Formula  Symmetry  Case  Theory  Remark  Result
cubic NiCrTi2  Fm-3m  -  r²SCAN  -  optical reflectivity R at 450 nm 56 %; optical reflectivity R at 550 nm 55 %; optical reflectivity R at 633 nm 57 %; optical reflectivity R at 650 nm 58 %
orthorhombic Al2Pt2Rh  Cmmm  -  r²SCAN  -  N(E_F) with SOC 0.23 per eV per atom; cohesive energy with SOC 5.49 eV atom⁻¹
RuIrGeSi  Cmmm  -  r²SCAN  -  near-Fermi-level density of states (DOS, window half-width ≈ 0.2 eV) 0.413 states/eV per atom
hexagonal Ga3ZnPu2  P63/mmc  -  r²SCAN, for the best-conducting or the mean polarisation  above a zero of ε1 at 1.20 eV that is too damped to count  energy of the lowest-lying plasmon mode for the most conducting or the mean polarization 13.97 eV
tetragonal Ga2Pt4Ca  P42/mnm  -  r²SCAN  -  ρλ figure of merit along the worst transport axis 22.9 ×10⁻¹⁶ Ω m²
La2Pd5Cu5  Pmmm  -  r²SCAN  -  ρλ figure of merit along the worst transport axis 25.8 ×10⁻¹⁶ Ω m²
Ba2YbTaO6  Fm-3m  -  RPBE  -  formation energy from the elements -2.83 eV atom⁻¹
beta-SnB4O7  -  Ge_{B} center, 4b lattice site, (x, y, z) = (0.12, 0.67, 0.45), growth limit where this defect forms most easily  r²SCAN with HSE06 band edges  further charges may be stable  ΔH_f (E_F = E_VBM + E_g/2) 2.60 eV
La2Co4Cu5Ag  Cmmm  -  r²SCAN  the magnetic order is undecided  maximum on-site magnetic moment 1.78 μ_B; saturation magnetisation μ_0M_s 0.35 T; absolute spin polarisation at the Fermi level 31 %; energy by which FM order is favored over the best competing order 1 meV per magnetic atom
MgWTe3O12  P2  -  r²SCAN  -  electric field gradient V_zz at Mg -1.35 ×10²¹ V/m²; η_Q(Mg) 0.82; size of the Mg NMR quadrupolar coupling C_Q 6.51 MHz; Mg NQR frequency ν_NQR (highest line) 1.78 MHz; electric field gradient V_zz at W -18.2 ×10²¹ V/m²; η_Q(W) 0.01
cubic VNaK2Cl6  Fm-3m  -  r²SCAN+U+rVV10  -  net spin moment 0.00 μ_B/atom
melt-quenched amorphous Al0.91Si0.09O1.54  -  -  r²SCAN+rVV10  a learned potential made the glass  density (d) 3.168 g cm⁻³; modulus of elasticity in tension 160.345 GPa; average cation coordination number 4.553; average bond length d_avg 1.798 Å; formation energy E_f -3.200 eV atom⁻¹
Mn3Fe2  R-3m  -  r²SCAN  -  optical reflectivity R at 450 nm 50 %; optical reflectivity R at 550 nm 51 %; optical reflectivity R at 633 nm 60 %; optical reflectivity R at 650 nm 61 %
Al4B6O15  R3  -  r²SCAN  -  temperature coefficient of the band gap at 300 K -0.64 meV/K; zero-point renormalisation (ZPR) of E_g -985 meV; band-gap renormalisation ΔE_g at T = 300 K -1071 meV; change in band gap from 0 to 300 K -86 meV; average electronic permittivity ε_el 2.60
orthorhombic CS2  Pnma  under 2 GPa  r²SCAN+D3(BJ)  -  mean atomic volume 21.9 Å3/atom
triclinic C16H9F4IN4O  P-1  -  r²SCAN+rVV10  -  avg. Bader charge (C) 0.36 e; avg. Bader charge (H) 0.16 e; avg. Bader charge (O) -1.22 e; avg. Bader charge (N) -0.89 e; avg. Bader charge (I) 0.27 e; avg. Bader charge (F) -0.68 e